Computed values

r2SCAN meta-GGA predicts that monoclinic Ag₅AuF₄ (Cm) has a Bader volume averaged over Ag sites of 17.9 Å3, a Bader volume averaged over Au sites of 21.4 Å3 and a Bader volume averaged over F sites of 12.6 Å3. r2SCAN meta-GGA predicts that TbCo2B2 (I4/mmm) has a vibrational Helmholtz energy A_vib at 50 K of 64 meV atom⁻¹, a vibrational Helmholtz energy A_vib at 100 K of 62 meV atom⁻¹, a vibrational Helmholtz energy A_vib at 200 K of 52 meV atom⁻¹, a vibrational Helmholtz energy A_vib at 298 K of 35 meV atom⁻¹, a vibrational Helmholtz energy A_vib at 600 K of -54 meV atom⁻¹ and a vibrational Helmholtz energy A_vib at 1000 K of -229 meV atom⁻¹. r2SCAN+rVV10 predicts that amorphous Sb36Se64 (remark: a learned potential made the glass) has a harmonic phonon specific heat at 100 K of 0.203 kJ/(kg K), a harmonic phonon specific heat at 150 K of 0.232 kJ/(kg K), a harmonic phonon specific heat at 200 K of 0.245 kJ/(kg K), a harmonic phonon specific heat at 250 K of 0.251 kJ/(kg K), a harmonic phonon specific heat at room temperature of 0.255 kJ/(kg K) and a harmonic phonon specific heat at 400 K of 0.259 kJ/(kg K). r2SCAN meta-GGA gives cubic Ti₃Te (Pm3̄m) (remark: The state that began with all its spins parallel has lost its moments, and lies 4.4 meV per spin above this order in r2SCAN, which is far less than parallel spins do in the model. So its spins don't follow the model, and none of these values can be relied on) a site-averaged Ti spin moment (incl. induced contributions) of 0.56 μB. r2SCAN + SOC predicts that monoclinic Ac₂MnSnO₆ (C2/m) has a MCA constant of 0.024 MJ/m³ and a magnetic anisotropy energy (MAE) of 0.021 meV per magnetic atom. PET-OMAD-S (machine-learned potential) predicts that tetragonal ordered Mg₀.₇₅Zn₀.₂₅O (P4/nmm) (-2.25% biaxial strain in the (001) plane) has a V/N of 9.2 Å³/atom. r2SCAN meta-GGA gives Zr3Cu5Al6 (Pmmn) a DOS(E_F) of 0.54 per eV per atom. r2SCAN+U+rVV10 gives monoclinic V₃SI₃Br₄ (Cm) a V/N of 28.4 Å³/atom. r2SCAN+rVV10 predicts that La6SiSe3S2 (C2/m) has a shortest La–S distance of 2.94 Å, a shortest La–Si distance of 2.96 Å and a shortest La–Se distance of 3.07 Å. r2SCAN meta-GGA gives monoclinic Rb₃K₂ReO₆ (C2/m) a shortest Re–O distance of 1.90 Å, a shortest K–O distance of 2.69 Å and a shortest Rb–O distance of 2.72 Å. r2SCAN meta-GGA predicts that cubic ScPtZnIn (F4̄3m) has a DOS(E_F) of 0.42 per eV per atom. r2SCAN+rVV10 gives Rb2PbCl6 (Fm-3m) an electron DOS mass m_de of 0.40 m0, a N_c at room temperature of 6.4e+18 cm⁻³, an energy separation to the next conduction band of 4.89 eV, a m_h* of 2.1 m0, a valence band DOS mass of 7.8 m0 and an effective valence band density of states (300 K) of 5.5e+20 cm⁻³. r2SCAN meta-GGA predicts that monoclinic Sr₂Ru₂BP₂ (C2/m) has a DOS(E_F) of 0.33 per eV per atom. SG4 predicts that Mg6Rh4ZnCdSi4 (Cm) has a DOS within ~0.4 eV of E_F of 0.242 states/eV per atom. PBEsol0 predicts that rhombohedral Lu₆MoO₁₂ (R3̄) (on the lattice of Sc6MoO12) has a calculated bandgap of 4.09 eV. r2SCAN meta-GGA predicts that rhombohedral Sc₄Ni₃Pt (R3̄m) has a shear modulus of 47.5 GPa, an elastic modulus of 126 GPa, a Poisson ratio (ν) of 0.33, a theoretical density of 7.08 g/cm^3, a modulus of hydrostatic compression of 124 GPa and a universal anisotropy factor A_U of 0.05.